Simulation summary

Within r2SCAN+U, Pu2Br2F3 (space group C2/m, monoclinic) is found to have a net magnetic moment μ of 0.00 Bohr magnetons per atom.
Within r2SCAN, the Ta-Ni-Ir compound TaNiIr2 (space group P4/mmm, tetragonal) is found to have a net magnetic moment μ of 0.17 Bohr magnetons per atom.